Computed values

Formula  Space group  Case  experiment  Functional  Remark  Result
Sc2OsZn  No. 123  -  -  r2SCAN+rVV10  -  density 8.26 g/cm3; decomposition energy ΔE_d (compound minus competing phases) -25 meV/atom; cohesive energy of the solid 5.16 eV/atom; DOS at the Fermi level 0.51 per eV per atom
TmAgW2O8  No. 12  -  -  r2SCAN meta-GGA  -  density 8.63 g/cm3; decomposition energy ΔE_d (compound minus competing phases) -31 meV/atom
Be2Ge3O8  No. 31  -  -  r2SCAN meta-GGA  -  density 5.39 g/cm3
V7Sn  No. 229  -  -  r2SCAN meta-GGA  -  density 6.85 g/cm3; cohesive energy of the solid 4.51 eV/atom; DOS at the Fermi level 1.143 per eV per atom
amorphous Zr66Ta34  -  -  -  r2SCAN meta-GGA  a learned potential made the glass  density 9.354 g/cm3; average coordination number 12.368; mean bond length 3.136 Å; formation energy per atom 0.171 eV/atom
Co3CuGe4  No. 146  -  -  r2SCAN meta-GGA  -  density 8.81 g/cm3; decomposition energy ΔE_d (compound minus competing phases) 171 meV/atom; cohesive energy of the solid 4.11 eV/atom; DOS at the Fermi level 0.42 per eV per atom
Mo2WCo5Ni4  Pmm2  -  -  DFT (PBEsol)  -  density 11.09 g/cm3; average nearest-neighbor distance ⟨d_NN⟩ 2.480 Å; a-axis lattice constant 3.526 Å; b 3.628 Å; length of lattice vector c 10.60 Å; average distance from the Mo site to its 12 nearest neighbors 2.522 Å
Sc3Co2Cu  P4/mmm  -  -  r2SCAN meta-GGA  -  density 5.44 g/cm3
AlZr3Ge2Se3  No. 59  -  -  r2SCAN meta-GGA  -  density 6.52 g/cm3; decomposition energy ΔE_d (compound minus competing phases) 4 meV/atom; cohesive energy of the solid 5.15 eV/atom; DOS at the Fermi level 0.19 per eV per atom
amorphous Ta0.67Ge0.33O2.33  -  -  -  r2SCAN+rVV10  a learned potential made the glass  density 6.38 g/cm3
Pb3ZrO5  No. 107  -  -  r2SCAN+rVV10  -  density 8.33 g/cm3; decomposition energy ΔE_d (compound minus competing phases) 98 meV/atom; cohesive energy of the solid 5.30 eV/atom
amorphous Sn0.66Ga0.23Zr0.11O1.89  -  -  -  r2SCAN+rVV10  a learned potential made the glass  density 6.212 g/cm3; E 134.382 GPa; avg. CN of cations 5.703; mean bond length 2.046 Å; formation energy per atom -2.007 eV/atom
Ba9Mn7O21  No. 167  -  -  r2SCAN meta-GGA  -  density 6.01 g/cm3; decomposition energy ΔE_d (compound minus competing phases) 1 meV/atom; cohesive energy of the solid 5.36 eV/atom
amorphous Al56Hf44 oxynitride with 50% N  -  -  -  r2SCAN+rVV10  a learned potential made the glass  density 6.57 g/cm3
Zn2Al2S2Se3  P-3m1  -  -  HSE06+D3  -  density 4.222 g/cm3; average nearest-neighbor distance ⟨d_NN⟩ 2.354 Å; a-axis lattice constant 3.760 Å; length of lattice vector c 15.61 Å; average distance from the Zn site to its 6 nearest neighbors 2.585 Å
SrHCl  No. 129  -  density = 3.48 g/cm³ (PbClF type, 298 K)  r2SCAN+rVV10  -  density 3.57 g/cm3; decomposition energy ΔE_d (compound minus competing phases) -55 meV/atom; cohesive energy of the solid 3.75 eV/atom
Ti5Mo4Pd  No. 123  -  -  r2SCAN meta-GGA  -  density 7.73 g/cm3
TaTc24Ge4  I-43m  no spin  -  r2SCAN meta-GGA  -  density 11.05 g/cm3; cohesive energy of the solid 6.01 eV/atom; DOS at the Fermi level 0.792 per eV per atom
BiInTeSe  R3m  -  -  DFT (PBEsol)  -  density 7.413 g/cm3; average nearest-neighbor distance ⟨d_NN⟩ 3.033 Å; a-axis lattice constant 4.362 Å; length of lattice vector c 21.63 Å; average distance from the Bi site to its 6 nearest neighbors 3.069 Å
NaGd2Te3  C2/m  -  -  r2SCAN meta-GGA  -  density 6.42 g/cm3; decomposition energy ΔE_d (compound minus competing phases) 13 meV/atom; cohesive energy of the solid 4.22 eV/atom; DOS at the Fermi level 0.37 per eV per atom
Y2LaCu  No. 99  -  -  r2SCAN meta-GGA  -  density 5.494 g/cm3; average nearest-neighbor distance ⟨d_NN⟩ 3.165 Å; a-axis lattice constant 3.578 Å; length of lattice vector c 8.977 Å; average distance from the Y site to its first coordination shell 3.540 Å
LaIrAuGa2  No. 129  -  -  r2SCAN meta-GGA  elastically unstable  density 11.1 g/cm3
Mg7MnSc16O32  No. 215  -  -  r2SCAN0  -  density 3.64 g/cm3; decomposition energy ΔE_d (compound minus competing phases) 44 meV/atom
NbNiSi  No. 62  -  -  r2SCAN meta-GGA  -  density 7.43 g/cm3; decomposition energy ΔE_d (compound minus competing phases) -47 meV/atom; cohesive energy of the solid 6.01 eV/atom; DOS at the Fermi level 0.61 per eV per atom